Simulation summary

| formula | space group | method | remark | result |
|---|---|---|---|---|
| W₃Ta₄C₆ | R3 | r2SCAN meta-GGA | - | net magnetic moment per formula unit 0.00 μB |
| AlNaS₂ | Cc | r2SCAN+rVV10 | - | magnetic moment per formula unit 0.00 μB |
| NiPtCo₂Fe₂ | P4/mmm | DFT (PBE) | another spin order may be lower | total magnetic moment 10.30 μB/formula unit |
| SnTi₂O₄ | P2₁/c | r2SCAN+U+rVV10 | - | magnetic moment 0.00 μB/formula unit |
| Re₃OsCu₂S₈ | I-42m | r2SCAN meta-GGA | - | magnetic moment 0.00 μB/formula unit |
| Sr3V2O8 | R-3m | r2SCAN meta-GGA | - | magnetic moment 0.00 μB/formula unit |
| K3BSe3 | R3m | HSE06 hybrid DFT | - | net moment 0.00 μB/formula unit |
| NaLi5B2N4 | P21 | r2SCAN meta-GGA | - | net moment per formula unit 0.00 μB |
| AlPtEu | Pnma | r2SCAN meta-GGA | - | magnetic moment per formula unit 7.03 μB |
| OsNaF₆ | R-3m | DFT (PBEsol) | another spin order may be lower | net moment 3.00 μB/formula unit |
| MgIrSn | F-43m | r2SCAN meta-GGA | - | magnetic moment 0.00 μB per formula unit |
| Zr6FeCo5 | Cmmm | HISS | - | magnetic moment per formula unit 5.05 μB |
| Ba₆As₃O₂ | I4/mmm | r2SCAN+rVV10 | - | net moment per formula unit 0.00 μB |
| CaSiB₂O₆ | I4/m | DFT (PBE) | - | magnetic moment 0.00 μB per formula unit |
| MnPt2Co9 | P-3m1 | DFT (PBEsol) | another spin order may be lower | net moment 17.41 μB per formula unit |
| BaLa6Al2ThN6 | Amm2 | r2SCAN meta-GGA | the magnetic order is undecided | net magnetic moment 1.00 μB per formula unit |
| Al₅CoMo | P4/mmm | optB88-vdW | - | magnetic moment 0.38 μB per formula unit |
| GaTlS₂ | I-4m2 | HSEsol | - | total spin moment per formula unit 0.00 μB |
| Bi2MnSnS6 | R3 | r2SCAN+rVV10 | - | total spin moment 0.00 μB per formula unit |
| TeS2 | R-3m | r2SCAN+D4 | - | total spin moment per formula unit 0.00 μB |
| Pt₅Sr | P6/mmm | DFT (PBE) | - | net moment 0.00 μB per formula unit |
| MoSrO₃ | Pm-3m | DFT-LDA | - | net magnetic moment per formula unit 0.00 μB |
| GaCaB₃O₇ | Cmme | HSE06 hybrid DFT | - | magnetic moment 0.00 μB per formula unit |
| K₂P₂S₆ | Immm | r2SCAN+rVV10 | - | magnetic moment 0.00 μB per formula unit |